First-principles data

Within r2SCAN+rVV10, C2H3CuN4 in P21/c is found to have a m*_DOS,h of 6.1 m_e, a N_V (300 K) of 3.8e+20 cm⁻³ and an energy spacing of the two uppermost valence bands of 0.01 eV. Within DFT-r2SCAN, HfFeCu2 in R3m is found to have a formation energy from the elements of 0.0 eV per atom. Mn3Pd4Sn in I4/mmm was studied in DFT-r2SCAN (remark: metallic, and in good metals electrons carry most of the heat), where its K/μ equals 2.56, its longitudinal acoustic velocity equals 4.71 km s⁻¹, its shear-wave speed c_s equals 2.39 km s⁻¹, its mean sound velocity v_m equals 2.68 km s⁻¹, its Θ_D equals 319 K and its κ_L,min equals 0.85 W/(m·K). The (110) surface plane of Li2GeS3 in Cmc21 was studied in DFT-r2SCAN, where its surface energy equals 0.4 J/m2. Within r2SCAN+rVV10, a film of tetragonal AlGaAs2(001) [zincblende (100)] on orthorhombic zinc monoarsenide (001) is found to have an ideal work of separation of 0.728 J/m2, a shortest distance across the interface of 2.37 angstrom and an interfacial dipole energy of 0.0341 eV. KAgPuTe3 in Cmcm was studied in r2SCAN+rVV10, where its average Bader volume of K equals 22.2 Å³, its average Bader volume of Ag equals 22.6 Å³, its average Bader volume of Pu equals 21.8 Å³ and its average Bader volume of Te equals 42.7 Å³. Within r2SCAN with HSE06's shift, non-crystalline Se0.65As0.35 (remark: a learned potential made the glass; this method failed a lab check: Tauc gap, between like materials) is found to have a theoretical Tauc gap of 1.575 eV. Within DFT-r2SCAN, the (111) surface plane of MgB12H9 in C2 (remark: may be polar) is found to have a surface energy of 0.6 J/m2.